## GaPO2S2 (space group C2)
r2SCAN results
incompressibility: 32 GPa

## Ir6MgSi4 (space group P-6m2)
r2SCAN results
shear elastic modulus: 98.7 GPa
Young's modulus: 262 GPa
lateral contraction ratio ν: 0.33
crystallographic density Dx: 13.6 g/cm³
modulus of hydrostatic compression: 255 GPa
universal anisotropy index A^U: 0.02

## PtFeBa2O6 (space group Fm-3m)
r2SCAN+U results
σ_abs/V for a small spherical nanoparticle in water at λ = 400–700 nm: 8.9 μm²/μm³
σ_abs/V for a small spherical nanoparticle in water at λ = 700–1350 nm: 2.8 μm²/μm³

## Co3Ta3N (space group Fd-3m)
r2SCAN results
incompressibility: 244 GPa

## silver (111)/titanium nitride (110) (rock salt structure) stack
r2SCAN+rVV10 results
reversible work per unit area to separate the interface into two free surfaces: 1.94 J/m²
work of adhesion (capped at twice the metal surface energy): 1.94 J/m²
Young's contact angle: 55.3 degrees
interfacial separation: 2.42 Å

## ZrOTe (space group P4/nmm), point defect O_Te, in the growth regime where the defect forms most readily
r2SCAN+rVV10 with HSE06 band edges results
defect formation energy at the valence band maximum (q = 0): 1.89 eV

## Cr2TmSi2 (space group I4/mmm)
r2SCAN results
ε″ (interband, 0.5 eV): 8.1
ε″ (interband, 0.75 eV): 28
ε″ (interband, 1 eV): 25
ε″ (interband, 1.25 eV): 18
ε″ (interband, 1.5 eV): 12
ε″ (interband, 2 eV): 28

## Li3BC2 (space group C2/m)
r2SCAN, for the best-conducting or the mean polarisation results
energy ħω_pl of the lowest plasma resonance (highest-conductivity or mean polarisation): 3.44 eV

## RuTa5 (space group C2/m)
r2SCAN results
density of states within about 0.2 eV of the Fermi energy: 0.671 states/eV per atom

## Be2SeS (space group Imma)
HSE06+D3 results
maximum zone-centre phonon frequency ω_max of the modelled cell: 692.5 1/cm
BeSe–BeS mixing energy (P4/nmm endmembers as reference): 1.268 meV per atom

## RhNiTiHf (space group F-43m)
r2SCAN results
average atomic basin volume of hafnium from Bader analysis: 13.3 Å^3
average atomic basin volume of titanium from Bader analysis: 10.3 Å^3
average atomic basin volume of nickel from Bader analysis: 16.3 Å^3
average atomic basin volume of rhodium from Bader analysis: 21.8 Å^3

## ZrGeF6 (space group Cmme)
r2SCAN+rVV10 results
exfoliation energy (E_exf): 19.4 meV Å⁻²
energy per atom required to isolate a layer from the bulk: 49 meV per atom
exfoliation energy E_exf with the layer frozen at its bulk geometry: 25.9 meV Å⁻²
ionisation energy of the monolayer: 7.39 eV